First-principles data

## InGaAsSb (P222₁, No. 17)
HLE16 results
reflectance at 589 nm: 34.65 %
refractive index at 589 nm: 3.442
extinction coefficient at 589 nm: 1.156
extinction coefficient at 193 nm: 2.201

## Zn(N₃)₂ (P2₁/c, No. 14), (010) facet, terminated by N over N
r²SCAN+rVV10 results
outer atoms move out from slab middle (N): -0.09 Å

## C₁₄H₁₀F₂N₂ (P2₁/c, No. 14)
r²SCAN+rVV10 results
mean Bader charge (C): 0.16 e
mean Bader charge (H): 0.08 e
mean Bader charge (N): -0.84 e
mean Bader charge (F): -0.70 e

## Pt4Ge5 (P21/m)
DFT (r2SCAN) results
calculated band gap: 0.00 eV

## NaC₆O₂Br₄ (P2₁/c, No. 14)
r²SCAN+rVV10 results
vibrational free energy (50 K): 95 meV/atom
vibrational free energy (100 K): 92 meV/atom
vibrational free energy (200 K): 78 meV/atom
vibrational free energy (298 K): 59 meV/atom
vibrational free energy (600 K): -34 meV/atom
vibrational free energy (1000 K): -206 meV/atom

## YIn₂SbTe₆ (Pm, No. 6), in the BiIn₂SbTe₆ lattice
r²SCAN+rVV10 results
lowest optical phonon at the zone centre (negative if imaginary): 20.00 cm⁻¹

## Na₆MgS₄ (P6₃mc, No. 186), F_{S}, Wyckoff 6c, x = 0.19, y = 0.81, z = 0.6, in the chemical potential limit that most favors the defect
r²SCAN with HSE06 band edges results
formation energy with Fermi level in mid gap: 0.07 eV

## P2S7 (P-1)
r²SCAN and r²SCAN+rVV10 results
highest polar longitudinal frequency: 707 cm-1

## Cu₂CdSiTe₂Se₂ (Fmm2, No. 42)
DFT (r2SCAN) results
rms displacement along one axis (Cd, 0 K): 4.7 pm
rms displacement along one axis (Cd, 300 K): 13.6 pm
rms displacement along one axis (Te, 0 K): 3.9 pm
rms displacement along one axis (Te, 300 K): 10.6 pm

## Ca₂MnWO₆ (R3, No. 146), T = 300 K
r²SCAN+U results
median free path (heat carriers): 27 nm
median speed (heat carriers): 3.0 km/s
median lifetime (heat carriers): 8.5 ps

## BaBiCoO₄ (P1̄, No. 2)
r²SCAN+U shifted to the HSE06 gap results
refractive index at long wavelengths: 1.98
electronic permittivity: 3.94
refractive index at 589 nm: 2.05
birefringence at long wavelengths: 0.136
birefringence at 589 nm: 0.165
Abbe number: 20

## C8H12CuN6O8 (P21/c)
hybrid DFT (HSE06) results
calculated band gap: 4.37 eV

## ordered BiSe₁.₇₅S₀.₂₅ (Cm, No. 8)
r²SCAN+D3(BJ) results
remark: doubtful
mean electron effective mass: 0.24 electron masses

## CaTe₂O₅ (C2/c, No. 15)
DFT (r2SCAN) results
hole mass (harmonic mean over directions): 2.197 m_e

## Ca₂Ni₃ (P3̄m1, No. 164)
hybrid DFT (HSE06) results
volume: 22.4 Å³ per atom

## AgCoF₆ (P1̄, No. 2)
r²SCAN+U+rVV10 results
remark: without LO-TO splitting
highest zone-center phonon frequency: 651 cm⁻¹